First-principles data

compound, symmetry, theory, remark, result
Al1 Se4 Sr1 Tl1, #125, DFT-PBEsol, -, volume of the conventional unit cell (14 atoms) 399.0 Å³; volume per atom 28.50 Å³
Br1 Hg4 P1 Te2, #25, DFT-PBEsol, -, volume of the conventional unit cell (8 atoms) 256.9 Å³; volume per atom 32.12 Å³
Ba3SrNb2O9, P-3m1, MACE-MPA-0 (machine-learned potential), -, volume of the conventional unit cell (Z = 1) 246.4 Å³
O4 Ti1 W1, #113, DFT-r2SCAN, -, volume of the conventional unit cell 130.7 Å³; number of formula units Z 2
K1 La2 O2 S4 Ta1, #2, vdW-DF2, -, volume of the conventional unit cell (Z = 1) 242.8 Å³
C2 Nb1 Si1, #156, DFT-PBEsol, -, volume of the conventional unit cell (Z = 1) 48.65 Å³
Na2Li2SnO4, C2/m, DFT-r2SCAN, -, volume of the conventional unit cell (Z = 2) 211.9 Å³; volume per atom 11.77 Å³
Al1 In2 La1 O6, #148, DFT-PBEsol, -, "volume of the conventional unit cell (hexagonal axes, 30 atoms) 414.0 Å³; volume per atom 13.80 Å³"
Ba8In8O19, Cm, PBE0, -, volume of the conventional unit cell 1210 Å³; number of atoms in the cell 70; volume per atom 17.29 Å³
Al1 In3 P4, #6, DFT-HSE06, -, volume of the conventional unit cell 194.2 Å³; number of formula units Z 1
Au3 Bi1, #59, PET-MAD-S 1.6 (machine-learned potential), doubtful: it relaxed to a cell whose proportions differ from the given one's by over 8%, volume of the conventional unit cell 169.1 Å³; number of atoms in the cell 8; volume per atom 21.13 Å³
B1 Rh3 Sn1, #140, DFT-r2SCAN, -, volume of the conventional unit cell 278.4 Å³; number of atoms in the cell 20
C1 N2 Zn1, #194, DFT-PBEsol, -, volume of the conventional unit cell 84.20 Å³; number of formula units Z 2; volume per atom 10.53 Å³
Al2 As5 In3, #119, DFT-r2SCAN, -, volume of the conventional unit cell 522.0 Å³; number of formula units Z 2
Al5 Ta3, #65, SevenNet-0 (machine-learned potential), -, volume of the conventional unit cell (16 atoms) 263.9 Å³
Fe1 Mn1 Ni4, #47, DFT-PBEsol, doubtful: it relaxed to a cell whose proportions differ from the given one's by over 8%, volume of the conventional unit cell (Z = 1) 63.44 Å³
Ni5 Sc4 Zr1, #123, DFT-r2SCAN, -, volume of the conventional unit cell (Z = 1) 158.0 Å³
Hf3TiO8, C2/m, r2SCAN+D3(BJ), -, volume of the conventional unit cell 286.4 Å³; number of formula units Z 2
Ni2SnRuO6, P21/m, r2SCAN+U+rVV10, -, volume of the conventional unit cell (60 atoms) 631.8 Å³
Ag2 Bi1 Te4 Tl3, #12, r2SCAN+rVV10, -, volume of the conventional unit cell (20 atoms) 622.6 Å³
As3 P2 Sb1 Sc4 Y2, #8, DFT-r2SCAN, -, volume of the conventional unit cell 532.5 Å³; number of formula units Z 2; volume per atom 22.19 Å³
As2 B1 In3 P2, #160, GFN1-xTB (tight binding), -, volume of the conventional unit cell (hexagonal axes) 561.6 Å³; number of atoms in the cell 24; volume per atom 23.40 Å³
Ce3 Np1 Se8 Tl3, #166, r2SCAN+rVV10, -, volume of the conventional unit cell (hexagonal axes) 1461 Å³; number of formula units Z 3
B1 V3 Zn3, #227, DFT-PBE, -, volume of the conventional unit cell 1456 Å³; number of atoms in the cell 112
ZnAl2O4, P-42m, MACE-MPA-0 (machine-learned potential), -, volume of the conventional unit cell 84.94 Å³; number of formula units Z 1; volume per atom 12.13 Å³
Al2 Nb1 O8 Ta1, #8, PET-OMat-S (machine-learned potential), -, volume of the conventional unit cell 291.6 Å³; number of formula units Z 2
Al1 As3 Ga1 In1, #44, DFT-PBEsol, -, volume of the conventional unit cell (Z = 2) 294.1 Å³; volume per atom 24.51 Å³
B3 In1 P4, #115, DFT-r2SCAN, -, volume of the conventional unit cell (8 atoms) 115.9 Å³
Br2 Fe2 S1, #5, r2SCAN+rVV10, -, volume of the conventional unit cell (20 atoms) 493.2 Å³; volume per atom 24.66 Å³
BaN3Br, P21/m, DFT-PBEsol, -, volume of the conventional unit cell (Z = 2) 199.2 Å³
Cd1 Hg1 S1 Te1, #156, DFT-PBEsol, -, volume of the conventional unit cell 117.7 Å³; number of formula units Z 1
ordered Mg0.5Zn0.5O, #166, DFT (LDA), -, "volume of the conventional unit cell (hexagonal axes, 12 atoms) 112.4 Å³"